Calculated properties

crystal & symmetry & case & theory & remark & result \\
\hline
rock salt ScN & Fm-3m & substitutional W impurity at the Sc site, 1 out of 16 & PBE & - & density of states within about 0.4 eV of the Fermi energy 0.172 states/eV per atom \\
TaMoS3Se & P3m1 & substitutional Cl impurity at the S site (site 1 of 3), 1 out of 12 & rev-vdW-DF2 & - & density of states within about 0.4 eV of the Fermi energy 0.255 states/eV per atom \\
CaSi2 & C2/m & substitutional Y impurity at the Ca site, 1 out of 12 & LDA & - & density of states within about 0.4 eV of the Fermi energy 0.303 states/eV per atom \\
TiInN2 & P4/mmm & - & LDA & - & density of states within about 0.4 eV of the Fermi energy 0.410 states/eV per atom \\
Pt9GaSn2 & P-3m1 & - & r²SCAN & - & density of states within about 0.4 eV of the Fermi energy 0.371 states/eV per atom \\
TaNb2N3 & P2_1/m & - & PBE & - & density of states within about 0.4 eV of the Fermi energy 0.412 states/eV per atom \\
ZrTiSe4 & - & substitutional Nb impurity at the Ti site in a sheet, Nb doping level: 16.7% & GFN1-xTB (tight binding) & doubtful: the average over energy may be far from the value at the Fermi level itself, and can even change the other way & density of states within about 0.4 eV of the Fermi energy 0.914 states/eV per atom \\
TiRe & Pm-3m & - & SCAN & - & density of states within about 0.4 eV of the Fermi energy 0.843 states/eV per atom \\
face-centered cubic Pt & - & - & rSCAN & - & density of states within about 0.4 eV of the Fermi energy 1.434 states/eV per atom \\
HfTe2 & P-3m1 & substitutional In impurity at the Hf site, 1 out of 9 & PBE & - & density of states within about 0.4 eV of the Fermi energy 0.300 states/eV per atom \\
LaPbAlNbO6 & P4/nmm & - & r²SCAN & - & density of states within about 0.4 eV of the Fermi energy 0.248 states/eV per atom; energy relative to the ordered F-43m structure -23.37 meV/atom \\
face-centered cubic Ag & - & - & PBE & - & density of states within about 0.4 eV of the Fermi energy 0.302 states/eV per atom \\